| formula | symmetry | method | result |
|---|---|---|---|
| ordered MoS$_{0.5}$Se$_{1.5}$ | P$\bar{3}$m1, trigonal | PBE+D3(BJ) | unit cell volume (12 atoms) 229.2 Å³ |
| Co$_{2}$Cu$_{5}$ | Immm, orthorhombic | PBEsol | unit cell volume (14 atoms) 154.9 Å³; volume per atom 11.06 Å³ |
| KLiPuCl$_{5}$ | C2/c, monoclinic | r2SCAN+rVV10 | volume of the unit cell (32 atoms) 928.6 Å³ |
| SbGaAs$_{2}$ | P$\bar{4}$m2, tetragonal | PBE | cell volume V (Z = 1) 115.8 Å³ |